Task: estimate the r²SCAN result for Ba3FeO5 (space group Pnma).
Answer: cell volume (Z = 4) 630.4 Å³ and volume per atom 17.51 Å³

Task: estimate the r²SCAN result for Cd3Hg2Se2Te3 (space group R3m).
Answer: unit cell volume (hexagonal axes) 981.7 Å³ and number of formula units Z 3

Task: estimate the r²SCAN result for murdochite-type Mg6MnO8.
Answer: conventional cell volume 585.0 Å³ and number of atoms in the cell 60

Task: estimate the HSE result for La2Mo2O9 (space group P1).
Answer: cell volume V (Z = 2) 372.6 Å³